{"formula": "triclinic Ba8Bi4O17", "sg": "P1", "case": "hole transport", "xc": "r2SCAN + SOC", "remark": "The undoped crystal's own electrons and holes change the coefficient by 10 μV/K or more up to 10¹⁸ per cm³ at 900 K, and the second set's often at heavier doping and lower temperature too. Those values hang on the gap, and on giving electrons and holes the same relaxation time. r2SCAN usually makes a gap too narrow. HSE06 gives these bands a gap of 1.60 eV", "maximum power factor divided by relaxation time at room temperature [×10¹⁰ W/(m K² s)]": 4.2, "maximum power factor divided by relaxation time at 600 K [×10¹⁰ W/(m K² s)]": 7.6, "maximum power factor divided by relaxation time at 900 K [×10¹⁰ W/(m K² s)]": 10}
{"formula": "monoclinic BiNi2BP2O10", "sg": "P2_1/m", "case": "at 300 kelvin", "xc": "r2SCAN+U", "lattice thermal conductivity κL [W/m-K]": 3.1, "monoisotopic lattice thermal conductivity [W/m-K]": 3.1, "lattice contribution to the thermal conductivity with 100 nm grains [W/m-K]": 2.2, "lattice thermal diffusivity αL [mm²/s]": 1.3, "constant-volume heat capacity [MJ/(m³ K)]": 2.49, "anharmonic phonon linewidth as a percentage of phonon frequency (weighted by heat capacity)": 2.2}
{"formula": "tetragonal RbTl2PaF8", "sg": "I-4m2", "xc": "r2SCAN shifted to the HSE06 gap", "direct-transition absorption onset at α = 1 × 10⁴ cm⁻¹ [eV]": 4.90, "calculated absorption onset relative to the band gap [eV]": 0.04, "direct-transition absorption onset at α = 10 × 10⁴ cm⁻¹ [eV]": 4.91, "optical absorption coefficient for vertical transitions at a wavelength of 589 nm [per μm]": 0.00, "maximum theoretical PV efficiency for a 0.5-micrometer-thick absorber (direct absorption only) [%]": 0.0}
{"formula": "Zr3N2", "sg": "R-3m", "case": "at 4.5 GPa", "xc": "vdW-DF-cx", "mean atomic volume [Å^3/atom]": 14.0}
{"formula": "tetragonal K2MnV2O7", "sg": "P-42_1m", "xc": "r2SCAN+U", "linear pressure coefficient of Eg [meV/GPa]": -53.4, "calculated band gap volume deformation potential [eV]": 1.96, "calculated aV (lowest direct gap) [eV]": 1.89, "d ln μ/d ln V of the magnetic moment μ": 0.04, "inverse volume compressibility [GPa]": 36.7}
{"formula": "trigonal Rb3LiCo2Br8", "sg": "P-3m1", "xc": "r2SCAN+U+rVV10", "calculated VBM–CBM gap [eV]": 3.10}
{"formula": "hexagonal Hf2Se", "sg": "P6_3/mmc", "xc": "r2SCAN", "density [g/cm^3]": 11.56, "decomposition energy (negative if stable) [meV atom⁻¹]": -43, "energy of cohesion [eV/atom]": 6.02, "DOS at EF [per eV per atom]": 0.35}
{"formula": "cubic Cr4SnS8", "sg": "F-43m", "xc": "r2SCAN", "me* [mₑ]": 0.32}
{"formula": "tetragonal SrNp2F12", "sg": "I4/mcm", "xc": "r2SCAN", "Np-projected spin moment magnitude from a calculation with spin-orbit coupling [μB]": 1.65}
{"formula": "tetragonal CuInGa4Te8", "sg": "P-42m", "xc": "r2SCAN+rVV10 shifted to the HSE06 gap", "calculated absorption onset relative to the band gap [eV]": 0.19, "direct-transition absorption onset at α = 10 × 10⁴ cm⁻¹ [eV]": 2.00, "optical absorption coefficient for vertical transitions at a wavelength of 589 nm [per μm]": 10, "maximum theoretical PV efficiency for a 0.5-micrometer-thick absorber (direct absorption only) [%]": 27.3}
{"formula": "monoclinic In8PAs3Sb4", "sg": "Pm", "case": "neutral vacant indium site (site 5 of 8), relative to the pure elements, supercell of 32 atoms", "xc": "r2SCAN", "energy of formation [eV]": 3.00}
{"formula": "rhombohedral InSbS2", "sg": "R-3m", "xc": "r2SCAN+rVV10", "spectral width of the indefinite-permittivity range [eV]": 1.05, "mean imaginary dielectric constant ε₂ due to interband transitions at wavelengths of 800 to 2500 nm": 0.73}
{"formula": "monoclinic Cs3Tm11Te18", "sg": "C2/m", "xc": "r2SCAN+rVV10", "electron effective mass along [010] [mₑ]": 0.19, "electron mass parallel to the a-axis [mₑ]": 1.0, "conduction-band effective mass normal to the (001) plane [mₑ]": 8.3}
{"formula": "orthorhombic Mn2SnS4(0 1 0) surface", "sg": "Cmmm", "case": "outermost layer a half layer of SnS2, subsurface Mn2S2", "xc": "r2SCAN", "isotropic part of the surface stress tensor (positive for tension) [N/m]": 1.3}
{"formula": "tetragonal Mg3Pd4In(0 0 1) surface", "sg": "I4/mmm", "case": "outermost layer MgIn, subsurface 2 Pd", "xc": "r2SCAN", "electron work function [eV]": 3.63}
{"formula": "rhabdophane-type NdPO4", "xc": "r2SCAN", "remark": "4f moments left out", "net spin moment [Bohr magnetons per atom]": 0.00}
{"formula": "monoclinic Ag(NO3)2", "sg": "P2_1/c", "xc": "HSE06", "calculated minimum direct band gap [eV]": 2.15}
{"formula": "tetragonal Ca10CuAg", "sg": "I4/mmm", "xc": "r2SCAN", "a-axis lattice constant [Å]": 5.323, "lattice parameter c [Å]": 30.62, "density [g/cm^3]": 2.190, "mean NN distance [Å]": 3.467, "minimum first-shell coordination distance d_min of Ag [Å]": 3.171, "maximum first-shell bond length around silver [Å]": 3.171}
{"formula": "monoclinic CrTa2S6", "sg": "C2/m", "xc": "r2SCAN+rVV10", "electric field gradient Vzz at Cr [×10²¹ V/m²]": 8.60, "electric field gradient asymmetry η at the chromium nucleus": 0.05, "abs(CQ) for Cr [MHz]": 31.2, "highest nuclear quadrupole resonance frequency of chromium [MHz]": 15.6, "electric field gradient Vzz at Ta [×10²¹ V/m²]": -13.9, "electric field gradient asymmetry η at the tantalum nucleus": 0.59}
{"formula": "CrB-type YSi", "sg": "Cmcm", "xc": "LDA", "density of states N(E) averaged over approximately EF ± 0.4 eV [states/eV per atom]": 0.554}
{"formula": "hexagonal NbMn2", "sg": "P6_3/mmc", "case": "j: 0.9, double counting: fixed, bands: r2scan, kelvin: 600", "xc": "r2SCAN+DMFT at 600 K with J = 0.9 eV and a fixed double counting", "relative DMFT spectral weight of the magnetic ions at the poorer gap edge (taken as 0 for no gap or a gap set by a wide band) [%]": 0.00}
{"formula": "tetragonal MgIr2Be2(1 0 0) surface", "sg": "P4/mbm", "xc": "r2SCAN", "specific surface energy [J/m²]": 2.11}
{"formula": "MgZrZn6", "sg": "Amm2", "xc": "r2SCAN", "lightness in the CIE L*a*b* color space": 82, "redness (a*)": -1, "CIELAB b* (+ yellow, − blue)": 1, "metric chroma C*ab": 1}
{"formula": "orthorhombic PtSnS", "sg": "Pca2_1", "xc": "r2SCAN", "me* along c [mₑ]": 0.19, "electron mass parallel to the a-axis [mₑ]": 0.24, "electron effective mass along [010] [mₑ]": 0.32}